Calculated properties

Calculations on LaCoGe (lanthanum cobalt germanide) (#129) with DFT-r2SCAN yield a unit cell volume of 127.0 Å³ and a number of atoms in the cell of 6.

With PBE+D3(BJ), we obtain for ReSSe (#164) a unit cell volume (Z = 2) of 106.9 Å³.

Calculations on Nb3Mo5 (P4/mmm) with PET-OMAD-S (machine-learned potential) yield a unit-cell volume of 128.5 Å³ and a number of formula units Z of 1.

Calculations on CeCuGeH (P-3m1) with DFT-r2SCAN yield a unit cell volume of 126.2 Å³ and a number of formula units Z of 2.

With DFT-r2SCAN, we obtain for the Ca-Mg-Ir compound Ca2MgIr2 (#71) a unit cell volume of 214.5 Å³, a number of atoms in the cell of 10 and a volume per atom of 21.45 Å³.

Calculations on Zr4B2SbS (#187) with TM yield a volume of the conventional unit cell of 139.4 Å³ and a number of formula units Z of 1.

With MACE-MPA-0+D3(BJ) (machine-learned potential), we obtain for InGa2Al2P5 (Pm) a cell volume of 426.0 Å³ and a number of atoms in the cell of 20.

Calculations on CsNaZn2P2 (cesium sodium zinc phosphide) (#99) with DFT-r2SCAN yield a unit-cell volume of 146.7 Å³ and a number of atoms in the cell of 6.

Calculations on AsGaAl2N4 (#111) with DFT-PBEsol yield a volume of the conventional unit cell of 94.60 Å³, a number of formula units Z of 1 and a volume per atom of 11.82 Å³.

Calculations on the Cu-Sn compound Cu17Sn2 (#166) with DFT-r2SCAN yield a conventional cell volume (hexagonal axes, 57 atoms) of 741.6 Å³.

With MACE-MPA-0 (machine-learned potential), we obtain for Ni4SiGe3 (Pm) a unit-cell volume of 106.3 Å³ and a number of atoms in the cell of 8.

Calculations on Sb2SnTe3Se2 (#1) with r²SCAN+D3(BJ) yield a cell volume V of 287.3 Å³ and a number of atoms in the cell of 8.

With DFT-PBEsol, we obtain for Al3Si2 (Pmma) a unit cell volume (20 atoms) of 357.2 Å³.

With DFT-r2SCAN, we obtain for AlB2-type HfB2 a volume of the unit cell (3 atoms) of 29.64 Å³.

With DFT-r2SCAN, we obtain for NbCrMo (Imma) a cell volume V of 185.5 Å³, a number of formula units Z of 4 and a volume per atom of 15.46 Å³.

With PET-OMATPES (a learned potential that was trained on r²SCAN), at its own relaxed structure and not DFT's, we obtain for gamma-InSe (#160) a unit cell volume (hexagonal axes) of 371.8 Å³ and a number of atoms in the cell of 12.

Calculations on Hf2ZrCB2 (P3m1) with PET-OMat-S (machine-learned potential) yield a unit cell volume (Z = 1) of 82.41 Å³.

With DFT (LDA), we obtain for cubic SnTe a unit cell volume of 244.0 Å³ and a number of formula units Z of 4.

With DFT-PBEsol, we obtain for rocksalt MgS a cell volume V of 138.9 Å³ and a number of atoms in the cell of 8.

Calculations on GaSb (gallium antimonide) (#136) with r²SCAN+rVV10 yield a volume of the conventional unit cell of 240.3 Å³ and a number of formula units Z of 4.

Calculations on the Fe-Co-Sn compound FeCo2Sn3 (#65) with DFT-PBEsol yield a cell volume V (Z = 2) of 199.3 Å³.

Calculations on Hf6Nb6Sn3Si (hafnium niobium tin silicide) (#148) with DFT-PBEsol yield a volume of the unit cell (hexagonal axes) of 915.7 Å³ and a number of atoms in the cell of 48.

With DFT (LDA), we obtain for Sc2InAlN4 (scandium indium aluminum nitride) (#12) a cell volume (16 atoms) of 169.5 Å³.

With DFT (LDA), we obtain for V2Sn (I4/mmm) a unit cell volume of 90.89 Å³ and a number of atoms in the cell of 6.

Calculations on PtO (P42/m) with DFT-PBEsol yield a unit cell volume (16 atoms) of 190.7 Å³ and a volume per atom of 11.92 Å³.

With MACE-MPA-0 (machine-learned potential), we obtain for the Zr-Pd-Zn compound Zr3PdZn2 (#123) a conventional cell volume (6 atoms) of 111.4 Å³.

With r²SCAN+U+rVV10, we obtain for PbCuO2 (lead copper oxide) (#164) a cell volume (Z = 3) of 201.7 Å³.

Calculations on TlCu3In6SiTe13 (#1) with r²SCAN+rVV10 yield a unit cell volume of 796.1 Å³ and a number of formula units Z of 1.

Calculations on the Pd-Au-Cu-Sn compound PdAuCuSn2 (#156) with DFT-r2SCAN yield a volume of the conventional unit cell (Z = 1) of 96.03 Å³ and a volume per atom of 19.21 Å³.

Calculations on Pt3Ge (platinum germanide) (#12) with DFT-r2SCAN yield a volume of the conventional unit cell (Z = 4) of 246.3 Å³.

Calculations on Cs3SO4F (#215) with SevenNet-l3i5 (machine-learned potential) yield a conventional cell volume of 217.5 Å³ and a number of formula units Z of 1.

Calculations on Sn2Se3 (C2/m) with DFT (LDA) yield a unit cell volume (10 atoms) of 245.0 Å³.